DFT results

formula & space group & functional & result \\
\hline
Mg3Y4Sn & R-3m, #166 & GGA-PBEsol & unit cell volume (hexagonal axes) 621.7 Å³; number of formula units Z 3 \\
LiBaP & P63/mmc, #194 & HSE & unit cell volume 152.1 Å³; number of formula units Z 2; volume per atom 25.35 Å³ \\
Y2Mg3Ag5 & Amm2, #38 & r²SCAN & unit cell volume (Z = 2) 441.7 Å³ \\
yavapaiite-type BaSn(PO4)2 & - & r²SCAN & unit cell volume 340.8 Å³; number of formula units Z 2 \\